At the DFT-r2SCAN level, GeScBiTe4 (space group I-4m2) shows a unit cell volume of 444.8 Å³ and a number of atoms in the cell of 14. According to DFT-r2SCAN, trigonal Ga5InN4 (space group P3m1, No. 156) has a unit cell volume of 1081 Å³ and a number of formula units Z of 8. At the EAM (force field) level, tetragonal Cu3Ag2 (space group I4/mmm, No. 139) shows a unit cell volume of 143.7 Å³ and a number of atoms in the cell of 10. According to DFT-r2SCAN, zinc-blende AlP (space group F-43m) has a unit cell volume (Z = 4) of 164.7 Å³ and a volume per atom of 20.59 Å³. According to DFT-r2SCAN, monoclinic Ag2Ca2Ge (space group C2/c, No. 15) has a unit cell volume of 455.8 Å³ and a number of atoms in the cell of 20. According to MACE-MPA-0 (machine-learned potential), Fe4N (space group Pm-3m) has a unit cell volume of 53.88 Å³, a number of atoms in the cell of 5 and a volume per atom of 10.78 Å³. At the DFT (LDA) level, B20 manganese monosilicide shows a unit cell volume (8 atoms) of 87.21 Å³ and a volume per atom of 10.90 Å³. According to DFT-r2SCAN, Zr6Ti12O (space group R-3m) has a unit cell volume (hexagonal axes) of 1055 Å³ and a number of formula units Z of 3. According to PET-MAD-S 1.6 (machine-learned potential), NbPt3 (space group Pmmn) has a unit cell volume of 125.4 Å³ and a number of atoms in the cell of 8. At the MACE-MPA-0 (machine-learned potential) level, orthorhombic Fe4NbB2 (space group Cmmm, No. 65) (remark: doubtful: it relaxed to a cell whose proportions differ from the given one's by over 8%) shows a unit cell volume (Z = 2) of 143.3 Å³. At the DFT-r2SCAN level, tetragonal Al4MnRe (space group P4/mmm, No. 123) shows a unit cell volume (Z = 1) of 86.34 Å³. According to r2SCAN+D3(BJ), rhombohedral BiKSSe (space group R3m, No. 160) has a unit cell volume (hexagonal axes) of 338.9 Å³ and a number of formula units Z of 3. According to r2SCAN+rVV10, HfTiBS (space group R3m) has a unit cell volume (hexagonal axes) of 173.9 Å³, a number of atoms in the cell of 12 and a volume per atom of 14.49 Å³. At the PET-OMat-S (machine-learned potential) level, tetragonal MoW2O9 (space group P4/mmm, No. 123) shows a unit cell volume of 170.5 Å³ and a number of formula units Z of 1. According to DFT-r2SCAN, hexagonal cadmium selenide (space group P6222, No. 180) has a unit cell volume of 153.7 Å³, a number of formula units Z of 3 and a volume per atom of 25.62 Å³. According to DFT-r2SCAN, tetragonal AcFrF4 (space group P4/mmm, No. 123) has a unit cell volume (Z = 1) of 130.4 Å³. At the DFT-r2SCAN level, rhombohedral TcAgF6 (space group R-3, No. 148) shows a unit cell volume (hexagonal axes) of 344.2 Å³ and a number of formula units Z of 3. According to CHGNet 0.3.0 (machine-learned potential), ReNi2 (space group Cmcm) has a unit cell volume of 144.8 Å³ and a number of formula units Z of 4. According to DFT-PBEsol, tetragonal LiPGeO4 (space group I-4, No. 82) has a unit cell volume of 188.7 Å³ and a number of formula units Z of 2. At the r2SCAN+rVV10 level, orthorhombic Ru2TiP3 (space group Pmn21, No. 31) shows a unit cell volume (24 atoms) of 342.2 Å³ and a volume per atom of 14.26 Å³. At the r2SCAN+rVV10 level, triclinic PtY2P2S (space group P-1, No. 2) shows a unit cell volume (24 atoms) of 472.8 Å³ and a volume per atom of 19.70 Å³. At the r2SCAN+rVV10 level, orthorhombic PbW2P (space group Cmm2, No. 35) shows a unit cell volume of 139.0 Å³, a number of atoms in the cell of 8 and a volume per atom of 17.38 Å³. At the r2SCAN+rVV10 level, orthorhombic ZnCdSe2 (space group Pna21, No. 33) shows a unit cell volume of 403.7 Å³ and a number of formula units Z of 4. At the r2SCAN+rVV10 level, tetragonal CuBa2O2Cl2 (space group I4/mmm, No. 139) shows a unit cell volume (Z = 2) of 274.0 Å³.